Simulation summary

moctezumite (UPbTe2O8) by r2SCAN+rVV10 → unit cell volume (48 atoms) 738.2 Å³, volume per atom 15.38 Å³
NbTiO4 (space group No. 119) by WC → unit cell volume (Z = 2) 146.2 Å³
V2CoRu (space group P4/mmm) by DFT (PBEsol) → unit cell volume 49.84 Å³, number of formula units Z 1
Hg2Mg2CsAs3 (space group No. 47) by PET-MAD-S 1.6 (machine-learned potential) → unit cell volume 218.9 Å³, number of formula units Z 1
BaSiN2 (space group No. 122) by DFT (PBEsol) → unit cell volume 227.7 Å³, number of formula units Z 4, volume per atom 14.23 Å³
InCsBr2 (space group No. 166) by DFT (PBEsol) → unit cell volume (hexagonal axes) 481.6 Å³, number of atoms in the cell 12
Cs2TeAt6 (space group Fm-3m) by DFT (r2SCAN) → unit cell volume (Z = 4) 1801 Å³, volume per atom 50.02 Å³
SnCu2BaSe4 (space group No. 40) by DFT (r2SCAN) → unit cell volume 854.7 Å³, number of atoms in the cell 32